According to r2SCAN+U, Ni3B7O13I (space group F-43c) has a Ni-site V_zz of 11.4 ×10²¹ V/m², a nickel electric field gradient (EFG) asymmetry parameter of 0.00, a Ni quadrupolar coupling constant C_Q (absolute value) of 44.8 MHz, a highest NQR transition frequency for Ni of 22.4 MHz, an I-site V_zz of -1.25 ×10²¹ V/m² and an iodine electric field gradient (EFG) asymmetry parameter of 0.00.
At the r2SCAN meta-GGA level, Cu2SnO3 (space group No. 44) shows a Cu-site V_zz of 8.58 ×10²¹ V/m², a copper electric field gradient (EFG) asymmetry parameter of 0.05, a Cu quadrupolar coupling constant C_Q (absolute value) of 45.6 MHz, a highest NQR transition frequency for Cu of 22.8 MHz, a Sn-site V_zz of 8.07 ×10²¹ V/m² and a tin electric field gradient (EFG) asymmetry parameter of 0.02.
According to r2SCAN+U+rVV10, Cs3RbMn2Cl9 (space group No. 164) has a Rb-site V_zz of -4.79 ×10²¹ V/m², a rubidium electric field gradient (EFG) asymmetry parameter of 0.00, a Rb quadrupolar coupling constant C_Q (absolute value) of 15.5 MHz, a highest NQR transition frequency for Rb of 7.73 MHz, a Mn-site V_zz of 0.84 ×10²¹ V/m² and a manganese electric field gradient (EFG) asymmetry parameter of 0.00.
At the r2SCAN meta-GGA level, Sr3Cu4Ga4 (space group I-43m) shows a Sr-site V_zz of -8.50 ×10²¹ V/m², a strontium electric field gradient (EFG) asymmetry parameter of 0.00, a Sr quadrupolar coupling constant C_Q (absolute value) of 62.7 MHz, a highest NQR transition frequency for Sr of 10.4 MHz, a Cu-site V_zz of -0.82 ×10²¹ V/m² and a copper electric field gradient (EFG) asymmetry parameter of 0.00.
At the r2SCAN meta-GGA level, RuIn2 (space group No. 123) shows a Ru-site V_zz of -5.21 ×10²¹ V/m², a ruthenium electric field gradient (EFG) asymmetry parameter of 0.00, a Ru quadrupolar coupling constant C_Q (absolute value) of 58.0 MHz, a highest NQR transition frequency for Ru of 17.4 MHz, an In-site V_zz of 28.4 ×10²¹ V/m² and an indium electric field gradient (EFG) asymmetry parameter of 0.57.
According to r2SCAN meta-GGA, HfRhPtAl (space group I-4m2) has an Al-site V_zz of 0.66 ×10²¹ V/m², an aluminum electric field gradient (EFG) asymmetry parameter of 0.00, an Al quadrupolar coupling constant C_Q (absolute value) of 2.36 MHz and a highest NQR transition frequency for Al of 0.707 MHz.
According to r2SCAN meta-GGA, Cu2TiSe3 (space group No. 12) has a Ti-site V_zz of -3.26 ×10²¹ V/m², a titanium electric field gradient (EFG) asymmetry parameter of 0.25, a Ti quadrupolar coupling constant C_Q (absolute value) of 19.5 MHz and a highest NQR transition frequency for Ti of 4.15 MHz.
At the r2SCAN+rVV10 level, C6H6Cl5NZr (space group No. 14) shows a N-site V_zz of -5.78 ×10²¹ V/m², a nitrogen electric field gradient (EFG) asymmetry parameter of 0.35, a N quadrupolar coupling constant C_Q (absolute value) of 2.85 MHz, a highest NQR transition frequency for N of 2.39 MHz, a Zr-site V_zz of 3.88 ×10²¹ V/m² and a zirconium electric field gradient (EFG) asymmetry parameter of 0.82.